Computed values

trigonal Bi2EuCa2 (space group P-3m1); r2SCAN + SOC; orbital moments (spins along a, Eu): -0.042 μB
tetragonal AuAgCuPt (space group P4mm); r²SCAN; interband ε2 (0.5 eV): 31; interband ε2 (0.75 eV): 48; interband ε2 (1 eV): 32; interband ε2 (1.25 eV): 25; interband ε2 (1.5 eV): 19; interband ε2 (2 eV): 16
monoclinic NiCu4Si2S7 (space group C2); r²SCAN; shortest distance from Ni to its first shell of neighbours: 2.274 Å; longest distance from Ni to its first shell of neighbours: 2.275 Å
orthorhombic MoW (space group Cmmm); PBEsol + SOC; resistivity at 300 K (a): 5.6 μΩ cm; resistivity at 300 K (b): 5.6 μΩ cm; resistivity at 300 K (c): 5.7 μΩ cm
ScSi on Si (110), with segregated S; r2SCAN with HSE06 band edges (remark: this method failed its lab check); electron barrier: 0.36 eV; hole barrier: 0.76 eV
Pr4CoSn8 (space group Pmm2); PBEsol+DMFT at 600 K with a fixed double counting, paramagnetic (remark: 4f levels left out; 4f moments left out); paramagnet's gap by DMFT: 0.0 eV; mass enhancement by DMFT: 1.17; electronic heat capacity coefficient γ by DMFT, per formula unit: 18.4 mJ/(mol K²); instantaneous local moment by DMFT: 1.427 μB; lasting local moment by DMFT: 0.35 μB
rhombohedral AgLi3Cl4 (space group R3m); r²SCAN; mean electron effective mass: 0.72 electron masses
tetragonal GaIn4P4As (space group I-4m2), under 0.5 GPa; HSE; volume: 25 Å³ per atom